Calculated properties

Ge3LaRh (I4mm) was studied in optB88-vdW, where its unit cell volume equals 209.2 Å³ and its number of atoms in the cell equals 10.
AlPd5Zn4 (P4/mmm) was studied in PBEsol, where its unit cell volume (Z = 1) equals 137.8 Å³.
Within B3LYP, cubic thallium(I) iodide is found to have a unit cell volume (Z = 1) of 85.14 Å³.
Within PBE, diamond (carbon) is found to have a unit cell volume (8 atoms) of 45.56 Å³.
Ba2Br2Fe2OSe2 (I4/mmm) was studied in r2SCAN, where its unit cell volume (18 atoms) equals 423.7 Å³.
potassium ferrite (KFeO2) (P2_12_12_1) was studied in r2SCAN+U, where its unit cell volume (16 atoms) equals 255.8 Å³ and its volume per atom equals 15.99 Å³.
Within r2SCAN+U, grattarolaite (Fe3O7P) is found to have a unit cell volume (hexagonal axes, Z = 3) of 383.8 Å³.
B6Hf2Sc (P6/mmm) was studied in PBEsol, where its unit cell volume (Z = 1) equals 87.70 Å³.
CoRhRu (Pmm2) was studied in PBEsol, where its unit cell volume (6 atoms) equals 75.01 Å³.
Within MACE-MPA-0 (machine-learned potential), AlLu3O (Pm-3m) is found to have a unit cell volume (Z = 1) of 101.7 Å³.
Within SevenNet-l3i5+D3(BJ) (machine-learned potential), sodium bismuth sulfide (NaBiS2) (I4_1/amd) is found to have a unit cell volume of 364.1 Å³, a number of formula units Z of 4 and a volume per atom of 22.75 Å³.
Within PBE+D3(BJ), Mo2Nb2S5Se3 (P3m1) is found to have a unit cell volume (12 atoms) of 226.3 Å³.
B4CrMn (P6/mmm) was studied in HSEsol (remark: doubtful), where its unit cell volume equals 93.84 Å³ and its number of atoms in the cell equals 12.
Sc4TiAl5 (P4/mmm) was studied in r2SCAN, where its unit cell volume (Z = 1) equals 185.5 Å³.
calcium peroxide (CaO2) (Cmcm) was studied in BLYP, where its unit cell volume equals 180.6 Å³ and its number of atoms in the cell equals 12.
BNi2Pd (Cmcm) was studied in PBEsol, where its unit cell volume (Z = 4) equals 162.3 Å³.
F2O2Rb (C2/m) was studied in PBEsol, where its unit cell volume equals 204.2 Å³ and its number of formula units Z equals 2.
Within r2SCAN, F6PtRb (R-3m) (remark: doubtful: the cell's symmetry or starting geometry may have kept it from a lower structure) is found to have a unit cell volume (hexagonal axes, Z = 3) of 387.6 Å³.
CrMnO3 (Pna21) was studied in PBE+U, where its unit cell volume (20 atoms) equals 203.4 Å³.
Within PBEsol, CNaO3 (R-3c) is found to have a unit cell volume (hexagonal axes, 30 atoms) of 384.2 Å³.
AsGa2In2N3 (Fmm2) was studied in PBEsol, where its unit cell volume equals 504.1 Å³, its number of atoms in the cell equals 32 and its volume per atom equals 15.75 Å³.
YTiSi3 (P63/mmc) was studied in r2SCAN, where its unit cell volume equals 180.6 Å³ and its number of formula units Z equals 2.
Within revTPSS, Ba3O15Sr2Ti5 (C2/m) is found to have a unit cell volume (50 atoms) of 623.0 Å³ and a volume per atom of 12.46 Å³.
Within PBEsol, Co3CrLa2P4 (P-4m2) is found to have a unit cell volume of 149.0 Å³ and a number of formula units Z of 1.
LaNi5In (P63/mmc) was studied in r2SCAN, where its unit cell volume equals 415.2 Å³ and its number of atoms in the cell equals 28.
Within LAK, CoIr2RuSi8 (P2/m) is found to have a unit cell volume (Z = 1) of 175.0 Å³.
rock-salt tin arsenide (Fm-3m) was studied in PBEsol, where its unit cell volume (8 atoms) equals 186.9 Å³.
Within revPBE+D3, CsErTe3Zn (Cmcm) is found to have a unit cell volume (Z = 4) of 825.1 Å³ and a volume per atom of 34.38 Å³.
Within PET-OMat-S (machine-learned potential), B2CoNi3 (Fmm2) is found to have a unit cell volume (24 atoms) of 208.4 Å³.
HfN4Zr3 (Cmmm) was studied in PET-MAD-S 1.6 (machine-learned potential), where its unit cell volume (16 atoms) equals 192.5 Å³ and its volume per atom equals 12.03 Å³.
Within r2SCAN, GeSi3Zr2 (C222_1) is found to have a unit cell volume of 407.0 Å³ and a number of atoms in the cell of 24.
Within PET-OMat-S (machine-learned potential), Ti3Co2PtSi3 (Cm) is found to have a unit cell volume of 269.1 Å³ and a number of formula units Z of 2.